Simulation summary

BaPt3Ag2 (No. 191) by r²SCAN → imaginary part of the interband dielectric function at 0.5 eV 13, imaginary part of the interband dielectric function at 0.75 eV 14, imaginary part of the interband dielectric function at 1 eV 10, imaginary part of the interband dielectric function at 1.25 eV 27, imaginary part of the interband dielectric function at 1.5 eV 27, imaginary part of the interband dielectric function at 2 eV 24
Zr2Pd4Pt (No. 12) by r²SCAN → imaginary part of the interband dielectric function at 3 eV 20, imaginary part of the interband dielectric function at 5 eV 11
Ni2IrCu2Zn2 (C2/m) by r²SCAN → imaginary part of the interband dielectric function at 0.5 eV 90, imaginary part of the interband dielectric function at 0.75 eV 55, imaginary part of the interband dielectric function at 1 eV 41, imaginary part of the interband dielectric function at 1.25 eV 39, imaginary part of the interband dielectric function at 1.5 eV 36, imaginary part of the interband dielectric function at 2 eV 23
In3Se (No. 166) by r2SCAN+rVV10 → imaginary part of the interband dielectric function at 0.5 eV 36, imaginary part of the interband dielectric function at 0.75 eV 29, imaginary part of the interband dielectric function at 1 eV 34, imaginary part of the interband dielectric function at 1.25 eV 33, imaginary part of the interband dielectric function at 1.5 eV 32, imaginary part of the interband dielectric function at 2 eV 25
L12 TiPd3 by r²SCAN → imaginary part of the interband dielectric function at 3 eV 33, imaginary part of the interband dielectric function at 5 eV 6.2
Ba5Pd2Ag (No. 140) by r²SCAN → imaginary part of the interband dielectric function at 3 eV 6.8, imaginary part of the interband dielectric function at 5 eV 2.7
Ti2Ta2Mo (C2/m) by r²SCAN → imaginary part of the interband dielectric function at 0.5 eV 101, imaginary part of the interband dielectric function at 0.75 eV 66, imaginary part of the interband dielectric function at 1 eV 42, imaginary part of the interband dielectric function at 1.25 eV 30, imaginary part of the interband dielectric function at 1.5 eV 28, imaginary part of the interband dielectric function at 2 eV 19
Cu2In (No. 227) by r²SCAN → imaginary part of the interband dielectric function at 0.5 eV 50, imaginary part of the interband dielectric function at 0.75 eV 22, imaginary part of the interband dielectric function at 1 eV 32, imaginary part of the interband dielectric function at 1.25 eV 63, imaginary part of the interband dielectric function at 1.5 eV 58, imaginary part of the interband dielectric function at 2 eV 20
MgScZr2N4 (No. 74) by r²SCAN → imaginary part of the interband dielectric function at 0.5 eV 1.7, imaginary part of the interband dielectric function at 0.75 eV 0.48, imaginary part of the interband dielectric function at 1 eV 0.42, imaginary part of the interband dielectric function at 1.25 eV 1.1, imaginary part of the interband dielectric function at 1.5 eV 0.98, imaginary part of the interband dielectric function at 2 eV 0.29
Ti2V4Si3C3 (No. 15) by r²SCAN → imaginary part of the interband dielectric function at 3 eV 13, imaginary part of the interband dielectric function at 5 eV 14
La6Mg2ON (No. 225) by r2SCAN+rVV10 → imaginary part of the interband dielectric function at 0.5 eV 28, imaginary part of the interband dielectric function at 0.75 eV 23, imaginary part of the interband dielectric function at 1 eV 17, imaginary part of the interband dielectric function at 1.25 eV 19, imaginary part of the interband dielectric function at 1.5 eV 21, imaginary part of the interband dielectric function at 2 eV 18
Ca3PdSi3 (No. 12) by r²SCAN → imaginary part of the interband dielectric function at 3 eV 11, imaginary part of the interband dielectric function at 5 eV 6.8
YPd6Si4 (No. 187) by r²SCAN → imaginary part of the interband dielectric function at 0.5 eV 55, imaginary part of the interband dielectric function at 0.75 eV 47, imaginary part of the interband dielectric function at 1 eV 34, imaginary part of the interband dielectric function at 1.25 eV 25, imaginary part of the interband dielectric function at 1.5 eV 22, imaginary part of the interband dielectric function at 2 eV 13
Ca2Pt4Ge3 (No. 64) by r²SCAN → imaginary part of the interband dielectric function at 3 eV 9.8, imaginary part of the interband dielectric function at 5 eV 7.2
TiV4W5 (No. 123) by r²SCAN → imaginary part of the interband dielectric function at 0.5 eV 71, imaginary part of the interband dielectric function at 0.75 eV 29, imaginary part of the interband dielectric function at 1 eV 19, imaginary part of the interband dielectric function at 1.25 eV 20, imaginary part of the interband dielectric function at 1.5 eV 21, imaginary part of the interband dielectric function at 2 eV 24
LaAcTh2As4 (No. 10) by r2SCAN+rVV10 → imaginary part of the interband dielectric function at 0.5 eV 2.1, imaginary part of the interband dielectric function at 0.75 eV 0.99, imaginary part of the interband dielectric function at 1 eV 0.56, imaginary part of the interband dielectric function at 1.25 eV 0.46, imaginary part of the interband dielectric function at 1.5 eV 0.61, imaginary part of the interband dielectric function at 2 eV 3.9